{"compound": "Ga4B2As5Sb", "space_group": "P3m1", "method": "BEEF-vdW", "min. optical phonon freq. at Γ (imag. as negative) [cm-1]": 25.12}
{"compound": "InBi4", "space_group": "C2/m", "method": "r2SCAN+rVV10", "remark": "metallic, and in good metals electrons carry most of the heat", "compressional wave velocity [km s⁻¹]": 1.96, "S-wave velocity VS [km s⁻¹]": 0.80, "average acoustic velocity [km s⁻¹]": 0.91, "ΘD [K]": 83, "κL,min [W/mK]": 0.19}
{"compound": "Co3Al4", "space_group": "R-3m", "method": "r2SCAN with spin–orbit coupling", "magnetic polarization J (spin only) [T]": 0.40}
{"compound": "RuSi2", "space_group": "Cmce", "system": "(110) surface", "method": "r2SCAN", "vacuum work function [eV]": 5.0}
{"compound": "Ni4Au2Si7", "system": "(001) slab, thickness ~8 Å, Pt replacing the outermost Ni atoms", "method": "HSE06", "calculated band-gap energy [eV]": 0.0}
{"compound": "Ba5Sr5Bi6", "space_group": "Amm2", "method": "r2SCAN+rVV10", "interstitial electron count per f.u.": 0.59}
{"compound": "baddeleyite-type TiO2", "space_group": "P2_1/c", "system": "titanium-site tantalum (TaTi)", "method": "r2SCAN with HSE06 band edges", "remark": "further charges may be stable", "number of unpaired electrons in the +1 charge state": 0.00, "number of unpaired electrons in the 0 charge state": 1}
{"compound": "MnVI4", "space_group": "P2/m", "method": "r2SCAN+U+rVV10", "cell volume per atom [A^3/atom]": 33}